Computed values

With r2SCAN+SOC, we obtain for VPd14Pt in P4/mmm a magnetic anisotropy energy of 0.46 meV per magnetic atom and a spin magnetisation of 0.09 T.
Calculations on MgMn<sub>3</sub>F<sub>8</sub> in Pm-3m with r2SCAN+SOC yield a magnetic anisotropy energy of 0.0046 meV per magnetic atom.
Calculations on Cr<sub>2</sub>Pd<sub>9</sub>In in P4/mmm with r2SCAN+SOC yield a magnetic anisotropy energy of -0.093 meV per magnetic atom.
With r2SCAN+SOC, we obtain for Mn<sub>6</sub>AlSi in P4/mmm a magnetic anisotropy energy of 0.14 meV per magnetic atom, a magnetic hardness parameter of 3.70, a bound on the energy product of 24 kJ/m³ and a spin magnetisation of 0.35 T.
With r2SCAN+SOC, we obtain for Y<sub>2</sub>Co<sub>2</sub>In in Immm a magnetic anisotropy energy of 0.10 meV per magnetic atom, a magnetic hardness parameter of 2.80, a bound on the energy product of 10 kJ/m³ and a spin magnetisation of 0.22 T.